Simulation summary

When Nb4CN in C2/m is calculated with AM05, the cell volume V (12 atoms) is 164.7 Å³. When rhombohedral Ag4CaBi2 in R-3m is calculated with DFT-PBEsol, the cell volume V (hexagonal axes, 21 atoms) is 469.2 Å³. We ran SevenNet-0 (machine-learned potential) on cubic VGe3 in Pm-3n and found that its cell volume V is 131.8 Å³, its number of formula units Z is 2 and its volume per atom is 16.47 Å³. When tetragonal UPu4O10 in I4/m is calculated with r²SCAN+U, the cell volume V (30 atoms) is 398.1 Å³. When tetragonal Fe8S4Te3Se in I4mm is calculated with rev-vdW-DF2, the cell volume V is 585.1 Å³, the number of formula units Z is 2 and the volume per atom is 18.28 Å³. When YSc3In4 in I4/mmm is calculated with SevenNet-l3i5 (machine-learned potential), the cell volume V is 378.9 Å³, the number of atoms in the cell is 16 and the volume per atom is 23.68 Å³. We ran DFT-PBE on cubic strontium stannate and found that its cell volume V (5 atoms) is 69.53 Å³. We ran DFT-r2SCAN on BaAlPb in P-6m2 and found that its cell volume V (3 atoms) is 101.4 Å³. We ran MS1 on tetragonal NpSn3 in P4/mmm and found that its cell volume V (Z = 1) is 94.92 Å³ and its volume per atom is 23.73 Å³. When cubic KNaO in F-43m is calculated with WC, the cell volume V (Z = 4) is 217.3 Å³. When orthorhombic MgZnSc2Al2O8 in Imm2 is calculated with SevenNet-l3i5 (machine-learned potential), the cell volume V is 307.9 Å³, the number of atoms in the cell is 28 and the volume per atom is 11.00 Å³. When LaFBr2 in P63/mmc is calculated with PBEsol+D3(BJ) (remark: doubtful: it relaxed to a cell whose proportions differ from the given one's by over 8%), the cell volume V is 194.6 Å³ and the number of formula units Z is 2.